According to r²SCAN, the lithium rhodium oxide Li6Rh2O7 (space group P-1, triclinic) has a mean Bader effective charge QB of Li of 0.90 e, a mean Bader effective charge QB of Rh of 1.57 e and a mean Bader effective charge QB of O of -1.22 e.
At the r²SCAN level, the Ag-Zn compound AgZn8 (space group C2/m, monoclinic) shows a mean Bader effective charge QB of Ag of -0.39 e and a mean Bader effective charge QB of Zn of 0.05 e.
At the r2SCAN+U+rVV10 level, the sodium copper mercury chloride NaCu2HgCl6 (space group C2/c, monoclinic) shows a mean Bader effective charge QB of Na of 0.88 e, a mean Bader effective charge QB of Cu of 0.84 e, a mean Bader effective charge QB of Hg of 0.94 e and a mean Bader effective charge QB of Cl of -0.58 e.
At the r²SCAN level, the La-Mn-Ga compound LaMnGa3 (space group I-4m2, tetragonal) shows a mean Bader effective charge QB of La of 1.44 e, a mean Bader effective charge QB of Mn of 0.33 e and a mean Bader effective charge QB of Ga of -0.59 e.
At the r2SCAN+U+rVV10 level, vanadium tetrafluoride (VF4) (space group C2/m, monoclinic) shows a mean Bader effective charge QB of V of 2.41 e and a mean Bader effective charge QB of F of -0.60 e.
According to r2SCAN+rVV10, (H3O)UO2(HSeO3)(SeO4) (space group P21/c, monoclinic) has a mean Bader effective charge QB of U of 3.12 e, a mean Bader effective charge QB of H of 0.66 e, a mean Bader effective charge QB of Se of 2.55 e and a mean Bader effective charge QB of O of -1.09 e.
At the r2SCAN+U level, Sr5Ca3Mn5Ti3O24 (space group P1, triclinic) shows a mean Bader effective charge QB of Sr of 1.61 e, a mean Bader effective charge QB of Ca of 1.63 e, a mean Bader effective charge QB of Mn of 2.02 e, a mean Bader effective charge QB of Ti of 2.37 e and a mean Bader effective charge QB of O of -1.26 e.
At the r²SCAN level, the Ac-Ni-Ga compound AcNiGa2 (space group Cmmm, orthorhombic) shows a mean Bader effective charge QB of Ac of 1.60 e, a mean Bader effective charge QB of Ni of -0.63 e and a mean Bader effective charge QB of Ga of -0.49 e.
At the r²SCAN level, AgZnF3 (space group P4/mbm) shows a mean Bader effective charge QB of Ag of 0.80 e, a mean Bader effective charge QB of Zn of 1.52 e and a mean Bader effective charge QB of F of -0.77 e.
At the r2SCAN+U level, the barium cobalt fluoride Ba6Co7F26 (space group Cm, monoclinic) shows a mean Bader effective charge QB of Ba of 1.74 e, a mean Bader effective charge QB of Co of 1.53 e and a mean Bader effective charge QB of F of -0.81 e.
According to r²SCAN, the titanium niobium carbide Ti3NbC (space group C2/m, monoclinic) has a mean Bader effective charge QB of Ti of 1.13 e, a mean Bader effective charge QB of Nb of -1.22 e and a mean Bader effective charge QB of C of -2.18 e.
According to r²SCAN, the La-Pd-Sn compound La5PdSn2 (space group Pbam, orthorhombic) has a mean Bader effective charge QB of La of 1.17 e, a mean Bader effective charge QB of Pd of -2.00 e and a mean Bader effective charge QB of Sn of -1.93 e.
At the r²SCAN level, the terbium cobalt germanide TbCo2Ge2 (space group I4/mmm, tetragonal) shows a mean Bader effective charge QB of Tb of 1.62 e, a mean Bader effective charge QB of Co of -0.28 e and a mean Bader effective charge QB of Ge of -0.53 e.
According to r2SCAN+rVV10, the barium gallium antimonide Ba3Ga2Sb4 (space group C2/c, monoclinic) has a mean Bader effective charge QB of Ba of 1.32 e, a mean Bader effective charge QB of Ga of 0.31 e and a mean Bader effective charge QB of Sb of -1.14 e.
At the r²SCAN level, the strontium palladium silicide SrPdSi2 (space group Cmcm, orthorhombic) shows a mean Bader effective charge QB of Sr of 1.37 e, a mean Bader effective charge QB of Pd of -1.09 e and a mean Bader effective charge QB of Si of -0.14 e.
At the r2SCAN+rVV10 level, BiAuSeS (space group R3m, rhombohedral) shows a mean Bader effective charge QB of Bi of 1.30 e, a mean Bader effective charge QB of Au of 0.11 e, a mean Bader effective charge QB of Se of -0.64 e and a mean Bader effective charge QB of S of -0.77 e.
According to r2SCAN+rVV10, the francium silver copper chloride FrAgCu2Cl4 (space group I222, orthorhombic) has a mean Bader effective charge QB of Fr of 0.88 e, a mean Bader effective charge QB of Ag of 0.57 e, a mean Bader effective charge QB of Cu of 0.54 e and a mean Bader effective charge QB of Cl of -0.63 e.
According to r²SCAN, the Y-Pt-Ga compound YPtGa (space group Pnma, orthorhombic) has a mean Bader effective charge QB of Y of 1.76 e, a mean Bader effective charge QB of Pt of -1.82 e and a mean Bader effective charge QB of Ga of 0.07 e.
According to r²SCAN, the hafnium iridium germanide Hf4Ir7Ge6 (space group Im-3m, cubic) has a mean Bader effective charge QB of Hf of 1.88 e, a mean Bader effective charge QB of Ir of -1.10 e and a mean Bader effective charge QB of Ge of 0.03 e.
According to r²SCAN, the barium praseodymium titanium oxide BaPr2Ti3O10 (space group Cmcm, orthorhombic) has a mean Bader effective charge QB of Ba of 1.63 e, a mean Bader effective charge QB of Pr of 2.24 e, a mean Bader effective charge QB of Ti of 2.31 e and a mean Bader effective charge QB of O of -1.31 e.
According to r2SCAN+rVV10, the rubidium silver mercury bromide Rb2AgHgBr5 (space group Cmc21, orthorhombic) has a mean Bader effective charge QB of Rb of 0.84 e, a mean Bader effective charge QB of Ag of 0.49 e, a mean Bader effective charge QB of Hg of 0.72 e and a mean Bader effective charge QB of Br of -0.58 e.
According to r²SCAN, CsReF6 (space group R-3) has a mean Bader effective charge QB of Cs of 0.96 e, a mean Bader effective charge QB of Re of 2.93 e and a mean Bader effective charge QB of F of -0.65 e.
According to r²SCAN, the Ca-La-Al compound Ca3LaAl8 (space group P3m1, trigonal) has a mean Bader effective charge QB of Ca of 1.27 e, a mean Bader effective charge QB of La of 1.07 e and a mean Bader effective charge QB of Al of -0.61 e.
At the r²SCAN level, the Ta-Mn-Sn compound Ta2Mn3Sn (space group P63/mmc, hexagonal) shows a mean Bader effective charge QB of Ta of 0.57 e, a mean Bader effective charge QB of Mn of -0.14 e and a mean Bader effective charge QB of Sn of -0.73 e.